{"formula": "orthorhombic Pr2SiO4Te", "case": "at 600 K", "xc": "DFT-r2SCAN", "frequency below which heat is carried (50%) [cm-1]": 58, "frequency below which heat is carried (90%) [cm-1]": 250}
{"formula": "Ba6SbSe2I3", "sg": "C2/m", "xc": "r2SCAN+rVV10", "volume [Å³/atom]": 40.5}
{"formula": "MgPd7Te2", "sg": "I4/mmm", "xc": "DFT-r2SCAN", "shear modulus [GPa]": 37.1, "Young's modulus [GPa]": 101, "Poisson ratio": 0.37, "density [g/cm³]": 9.52, "hydrostatic bulk modulus [GPa]": 127, "universal anisotropy index": 1.3}
{"formula": "Zn3BeTe4", "sg": "I-42m", "case": "Zn on Te's site", "xc": "r2SCAN+rVV10 with HSE06 band edges", "transition level above valence band (+2/+1) [eV]": 0.61, "transition level below conduction band (+2/+1) [eV]": 2.17, "transition level above valence band (+1/0) [eV]": 0.89, "transition level below conduction band (+1/0) [eV]": 1.89, "transition level above valence band (0/-1) [eV]": 1.46, "transition level below conduction band (0/-1) [eV]": 1.33}
{"formula": "Cs2KSrPb2Po(CO3)2F3", "sg": "P3m1", "xc": "DFT-r2SCAN", "net magnetic moment [μB/atom]": 0.00}
{"formula": "Sr2IrAl", "sg": "R3m", "xc": "G0W0@r2SCAN", "lifetime of electrons at 2 eV by G0W0 [fs]": 2.8, "inelastic mean free path of electrons at 2 eV by G0W0 [nm]": 1.1, "inelastic mean free path of electrons at 5 eV by G0W0 [nm]": 0.3, "lifetime of holes at 2 eV by G0W0 [fs]": 8.3, "inelastic mean free path of holes at 2 eV by G0W0 [nm]": 1.3}
{"formula": "LiVSeS", "sg": "P-3m1", "xc": "DFT-r2SCAN", "formation energy [eV/atom]": -1.21}
{"formula": "U2PN2", "sg": "P-3m1", "xc": "DFT-r2SCAN", "sizes of spin moments (with spin-orbit coupling, U) [μB]": 1.11, "net spin moment (with spin-orbit coupling) [μB per formula unit]": 2.68}
{"formula": "PbZn4Te2Se3", "sg": "Cm", "case": "on the lattice of PbCd4Te2Se3", "xc": "DFT-r2SCAN", "remark": "without LO-TO splitting", "highest zone-center phonon frequency [cm-1]": 184}
{"formula": "L10 MnPt(110)/trigonal Se(10-10) interface", "xc": "r2SCAN+rVV10 with HSE06 band edges", "remark": "this method failed a lab check: a barrier's change between two metals on one substrate", "electron barrier [eV]": 1.01, "hole barrier [eV]": 0.57}
{"formula": "PbNi6Mn2Te3O18", "sg": "P6_3/m", "xc": "r2SCAN+U", "electrons per atom (filled shells, Pb 6s)": 1.9, "band centre from the valence band top (filled shells, Pb 6s) [eV]": -6.08, "electrons per atom (filled shells, Pb 6p)": 0.8, "band centre from the valence band top (filled shells, Pb 6p) [eV]": -3.75, "electrons per atom (filled shells, Ni 3d)": 8.2, "band centre from the valence band top (filled shells, Ni 3d) [eV]": -2.76}
{"formula": "SrAg2AlSi", "sg": "Imm2", "xc": "DFT-r2SCAN", "nearest neighbours (Ag–Si) [Å]": 2.56, "nearest neighbours (Al–Si) [Å]": 2.58, "nearest neighbours (Sr–Ag) [Å]": 3.30}